KSbSeTe in R3m / LAK / unit cell volume (hexagonal axes, Z = 3) 406.5 Å³
NaBiTe<sub>2</sub> in R-3m / r²SCAN / unit cell volume (hexagonal axes, 12 atoms) 396.1 Å³ / volume per atom 33.01 Å³